| crystal | space group | system | theory | remark | emission width at 300 K (electron capture at charge 0) [eV] |
|---|---|---|---|---|---|
| zinc(II) sulfide | P3m1 | Cu_Zn, 1b site (1/3, 2/3, 0.75) | r2SCAN with HSE06 band edges | further charges may be stable | 0.27 |